First-principles data

Calculations on orthorhombic FeGaO3 with r²SCAN yield a volume of the conventional unit cell (40 atoms) of 415.6 Å³. Calculations on tetragonal SrIBrF (space group I4/mmm) with r²SCAN yield a volume of the conventional unit cell (Z = 4) of 524.3 Å³.